Computed values

When K3SiTe3 (C2/m) is measured, the density is 3.36 g/cm³ (monoclinic, directly measured). r2SCAN+rVV10 gives K$_{3}$SiTe$_{3}$ (No. 12) an E$_{hull}$ of 0.0 meV atom⁻¹, a cohesive energy of 3.13 eV/atom, a volumetric mass density of 3.43 g/cm^3 and a formation enthalpy with spin-orbit coupling of -0.969 eV/atom.

r2SCAN+rVV10 gives CaLaCuSe$_{3}$ (No. 63) an E$_{hull}$ of 53 meV atom⁻¹, a cohesive energy of 4.87 eV/atom and a volumetric mass density of 5.34 g/cm^3.

r2SCAN meta-GGA gives CaSbO$_{2}$Cl (No. 63) an E$_{hull}$ of 11 meV atom⁻¹, a cohesive energy of 4.60 eV/atom, a volumetric mass density of 4.42 g/cm^3 and a formation enthalpy with spin-orbit coupling of -2.268 eV/atom.

r2SCAN meta-GGA gives SrPt(SO$_{4}$)$_{2}$ (No. 12) an E$_{hull}$ of 32 meV atom⁻¹, a cohesive energy of 4.68 eV/atom, a volumetric mass density of 4.54 g/cm^3 and a formation enthalpy with spin-orbit coupling of -1.670 eV/atom.

r2SCAN+rVV10 gives K$_{5}$PaTe$_{5}$ (No. 12) an E$_{hull}$ of 56 meV atom⁻¹, a cohesive energy of 3.35 eV/atom, a volumetric mass density of 3.81 g/cm^3 and a formation enthalpy with spin-orbit coupling of -1.177 eV/atom.

r2SCAN+U predicts that Ac$_{2}$TiVO$_{6}$ (No. 14) has an E$_{hull}$ of 0.0 meV atom⁻¹, a volumetric mass density of 8.36 g/cm^3 and a formation enthalpy with spin-orbit coupling of -3.446 eV/atom.

r2SCAN+rVV10 predicts that Al(OH)$_{2}$Cl·2H$_{2}$O (No. 15) has an E$_{hull}$ of 8 meV atom⁻¹, a cohesive energy of 4.08 eV/atom and a volumetric mass density of 1.81 g/cm^3.

r2SCAN+rVV10 predicts that BiAlCl$_{6}$ (No. 14) has an E$_{hull}$ of 12 meV atom⁻¹, a cohesive energy of 3.30 eV/atom, a volumetric mass density of 3.28 g/cm^3 and a formation enthalpy with spin-orbit coupling of -1.481 eV/atom.

As measured, CdS (P63mc) has a cohesive energy of 538 kJ/mol (heats of formation). As measured, CdS (phase not stated) has a density of 4.82 g/cm³ (single crystal, hexagonal, class 6mm). r2SCAN+rVV10 gives CdS (No. 223) an E$_{hull}$ of 138 meV atom⁻¹, a cohesive energy of 2.85 eV/atom and a volumetric mass density of 3.86 g/cm^3.

r2SCAN+rVV10 gives Cs2HgCdBr6 (P21/c) an E$_{hull}$ of 21 meV atom⁻¹, a cohesive energy of 2.57 eV/atom, a volumetric mass density of 5.20 g/cm^3 and a formation enthalpy with spin-orbit coupling of -1.316 eV/atom.

r2SCAN meta-GGA predicts that Y$_{2}$BiPuO$_{8}$ (No. 65) has an E$_{hull}$ of 120 meV atom⁻¹, a cohesive energy of 5.78 eV/atom, a volumetric mass density of 6.98 g/cm^3 and a formation enthalpy with spin-orbit coupling of -2.750 eV/atom.

r2SCAN+U predicts that CsNiAcF6 (Imma) has an E$_{hull}$ of 87 meV atom⁻¹, a volumetric mass density of 5.42 g/cm^3 and a formation enthalpy with spin-orbit coupling of -3.411 eV/atom.